{"formula": "RbMnP2S7", "sg": "C2", "xc": "r2SCAN+rVV10", "volume of the unit cell [Å³]": 525.4, "number of formula units Z": 2}
{"formula": "Rh₂AgCu₃", "sg": "P4/mmm, no. 123", "xc": "SevenNet-l3i5 (machine-learned potential)", "remark": "doubtful: it relaxed to a cell whose proportions differ from the given one's by over 8%", "volume of the unit cell [Å³]": 82.51, "number of formula units Z": 1}
{"formula": "BiMn₂O₅", "sg": "Pbam, no. 55", "xc": "r2SCAN+U", "volume of the unit cell (Z = 4) [Å³]": 374.1, "volume per atom [Å³]": 11.69}
{"formula": "Ni2AgSn", "sg": "Fm-3m", "xc": "RPBE", "volume of the unit cell [Å³]": 245.5, "number of formula units Z": 4}
{"formula": "TaNbGe", "sg": "I4mm", "xc": "SOGGA", "volume of the unit cell [Å³]": 99.52, "number of atoms in the cell": 6, "volume per atom [Å³]": 16.59}
{"formula": "Na2MgHg", "sg": "P63/mmc", "xc": "RPBE", "volume of the unit cell [Å³]": 233.3, "number of formula units Z": 2}
{"formula": "AcHgN", "sg": "C2/m", "xc": "r2SCAN+rVV10", "volume of the unit cell [Å³]": 281.3, "number of atoms in the cell": 12}
{"formula": "GdNiBi", "sg": "F-43m, no. 216", "xc": "DFT-r2SCAN", "volume of the unit cell [Å³]": 274.1, "number of formula units Z": 4}
{"formula": "Zn₂Os(CN)₆", "sg": "Immm, no. 71", "xc": "r2SCAN+rVV10", "volume of the unit cell [Å³]": 669.3, "number of atoms in the cell": 30, "volume per atom [Å³]": 22.31}
{"formula": "1T-PdSe2", "sg": "P-3m1", "xc": "rev-vdW-DF2", "volume of the unit cell (Z = 1) [Å³]": 61.46, "volume per atom [Å³]": 20.49}
{"formula": "BiAlPAs", "sg": "R3m, no. 160", "xc": "SevenNet-l3i5 (machine-learned potential)", "volume of the unit cell (hexagonal axes) [Å³]": 686.9, "number of formula units Z": 6}
{"formula": "NbVMn₄", "sg": "F-43m, no. 216", "xc": "DFT-r2SCAN", "volume of the unit cell [Å³]": 331.2, "number of atoms in the cell": 24}
{"formula": "Mn₂Ag₂AsS₆", "sg": "C2/c, no. 15", "xc": "DFT-r2SCAN", "remark": "doubtful", "volume of the unit cell [Å³]": 880.9, "number of atoms in the cell": 44}
{"formula": "RuNi₆Cu", "sg": "P4/mmm, no. 123", "xc": "DFT-PBEsol", "volume of the unit cell (8 atoms) [Å³]": 86.74}
{"formula": "Nb3Hg2", "sg": "I4/mmm", "xc": "PET-MAD-S 1.6 (machine-learned potential)", "volume of the unit cell [Å³]": 191.4, "number of formula units Z": 2}
{"formula": "Nd₃Ni₁₃B₂", "sg": "P6/mmm, no. 191", "xc": "revPBE+D3", "volume of the unit cell (18 atoms) [Å³]": 229.9, "volume per atom [Å³]": 12.77}